CsNaMgI4 (space group I222)
functional: DFT (r2SCAN)
volume of the unit cell (Z = 2): 669.1 Å³

RuPtO₄ (space group Cmmm, orthorhombic)
functional: DFT (r2SCAN)
cell volume (12 atoms): 128.6 Å³
volume per atom: 10.72 Å³

AlScGaN₃ (space group Imm2, orthorhombic)
functional: PET-OMat-S+D3(BJ) (machine-learned potential)
volume of the unit cell (Z = 2): 116.9 Å³
volume per atom: 9.741 Å³

CuRu₄V₂Ge (space group P4/mmm, tetragonal)
functional: DFT (r2SCAN)
unit cell volume: 105.0 Å³
number of atoms in the cell: 8

NiPd₂Co₂ (space group I4mm, tetragonal)
functional: EAM (force field)
unit cell volume: 127.1 Å³
number of formula units Z: 2

IrSiTe (space group P2₁/c, monoclinic)
functional: DFT (r2SCAN)
unit cell volume (12 atoms): 233.3 Å³

GaZr₂ (space group I4/mcm, tetragonal)
functional: PET-OMat (a learned potential that was trained on PBE), at its own relaxed structure and not DFT's
unit-cell volume: 244.7 Å³
number of formula units Z: 4
volume per atom: 20.39 Å³

InAg₂SbSe₄ (space group I4̄m2, tetragonal)
functional: DFT (r2SCAN)
unit-cell volume (16 atoms): 369.3 Å³